Calculated properties

Q: What does r2SCAN+rVV10 give for orthorhombic KTeTl in Pnma?
A: The principal component of the electric field gradient at the tellurium site is -7.35 ×10²¹ V/m² and the EFG asymmetry parameter η at the Te site is 0.45.

Q: What does r2SCAN with the RPA's correction give for a neutral missing Pt atom (v_{Pt}) in tetragonal Pt₅SiTh in P4/mmm?
A: The V_Pt formation energy (RPA-corrected) is 1.39 eV.

Task: estimate the DFT (r2SCAN) result for rhombohedral Bi₂GeMnS₆ in R3.
Answer: average electron effective mass 1.60 m_0

Task: estimate the DFT (r2SCAN) result for tetragonal Al₂Ir₃Mn₂(107) surface in I4/mmm.
Answer: E_vac − E_F 4.73 eV